Simulation summary

* orthorhombic AlInN2 (100) [wurtzite (11-20)] deposited on orthorhombic Sb2Se3 (100): r2SCAN+rVV10 ideal work of separation 0.531 J/m2, minimum interfacial distance 2.17 Å, interface dipole (ID) -0.661 eV
* cubic Mg2Sn (110) deposited on tetragonal Ga2AsP (100) [zincblende (110)]: r2SCAN+rVV10 ideal work of separation 0.950 J/m2, minimum interfacial distance 2.53 Å, interface dipole (ID) -0.860 eV
* Al (111) in contact with B-terminated ScB2 (0001) (aluminium diboride type): r2SCAN+rVV10 ideal work of separation 3.74 J/m2, work of adhesion Wad (at most 2γ_metal) 2.06 J/m2, contact angle (CA) 0 deg, equilibrium interface separation deq 1.91 Å
* hexagonal PtSb (10-10) deposited on hexagonal PdTe (10-10): r2SCAN+rVV10 ideal work of separation 1.51 J/m2, minimum interfacial distance 2.77 Å, contact potential difference (CPD) -0.26 eV
* hexagonal AlN (10-10) deposited on β-SiB3 (110): r2SCAN+rVV10 ideal work of separation 2.28 J/m2, minimum interfacial distance 1.52 Å, interface dipole (ID) -0.848 eV
* cubic OsSi (100) deposited on rhombohedral AgScO2 (01-12): r2SCAN+rVV10 ideal work of separation 1.94 J/m2, minimum interfacial distance 1.75 Å, interface dipole (ID) 0.933 eV
* Pt(001) on Ga2O3(11−20) (corundum structure): r2SCAN+rVV10 (remark: this method failed a lab check: a work of adhesion's change between two substrates) ideal work of separation 1.42 J/m2, work of adhesion Wad (at most 2γ_metal) 1.42 J/m2, contact angle (CA) 116 deg
* orthorhombic LaYO3 (110) deposited on 6H SiC (0001)B: r2SCAN+rVV10 ideal work of separation 2.48 J/m2, minimum interfacial distance 1.61 Å, interface dipole (ID) -3.05 eV
* trigonal MgAl2C2 (0001) deposited on rhombohedral CaPdF6 (01-12): r2SCAN+rVV10 ideal work of separation 2.88 J/m2, minimum interfacial distance 1.70 Å
* tetragonal Sr3Ti2O7 (001) deposited on orthorhombic Zn2SnO4 (001) [spinel (100)]: r2SCAN+rVV10 ideal work of separation 1.43 J/m2, minimum interfacial distance 1.94 Å, interface dipole (ID) -2.12 eV
* tetragonal NbTe4 (100) deposited on orthorhombic Na2PtO2 (010): r2SCAN+rVV10 (remark: this method failed a lab check: work of separation) ideal work of separation 0.670 J/m2
* cubic CaS (100) deposited on antiperovskite Na3OCl (100): r2SCAN+rVV10 ideal work of separation 0.683 J/m2, minimum interfacial distance 2.42 Å, interface dipole (ID) 1.12 eV
* Pbam Bi2Al4O9(100) on P4/nmm LaOF(100): r2SCAN+rVV10 ideal work of separation 0.94 J/m2, minimum interfacial distance 2.18 Å, interface dipole (ID) 0.05 eV
* cubic BN (110) deposited on cubic AlSb (110): r2SCAN+rVV10 ideal work of separation 0.416 J/m2, minimum interfacial distance 2.08 Å, interface dipole (ID) 0.309 eV
* hexagonal NbN (10-12) deposited on cubic CsF (100): r2SCAN+rVV10 (remark: this method failed a lab check: work of separation) ideal work of separation 1.04 J/m2
* F-43m BAs(111)B on P63mc InN(10-10): r2SCAN+rVV10 ideal work of separation 2.77 J/m2, minimum interfacial distance 1.47 Å, interface dipole (ID) 0.826 eV